First-principles data

Cs2SICl3Br2 [Fmm2] by MACE-MPA-0+D3(BJ) (machine-learned potential) → unit-cell volume (36 atoms) 1236 Å³